Computed values

## tetragonal perovskite strontium zirconate, Li-for-Sr substitution (Li_Sr)
r2SCAN with HSE06 band edges results
remark: further charges may be stable; The perfect crystal gains by a distortion that a defect or a carrier set off in another calculation, so it is probably unstable at 0 K, and these numbers are for the undistorted form
zero phonon line (electron capture at charge 0): 4.19 eV
emission peak if radiative (electron capture at charge 0): 3.14 eV
emission width at 300 K (electron capture at charge 0): 0.65 eV